DFT results

With HISS, we obtain for Al₃CoAg₂ (space group No. 123) a volume of the unit cell (Z = 1) of 87.95 Å³.

With LDA, we obtain for InGa₃AsBi₃ (space group No. 38) a volume of the unit cell of 474.9 Å³ and a number of atoms in the cell of 16.